According to r²SCAN+rVV10, C7H6CoN4 in C2/c has a shear modulus of 5.3 GPa, a Young's modulus of 14.7 GPa, a negative ratio of transverse to axial strain of 0.38, a ρ of 1.64 g/cm3, a bulk modulus of elasticity of 16.0 GPa and a universal anisotropy factor A$_{U}$ of 2.3.
According to r²SCAN, Ir$_{3}$Mn$_{2}$ScSi$_{3}$ in Pnma has a shear modulus of 90 GPa and a Young's modulus of 230 GPa.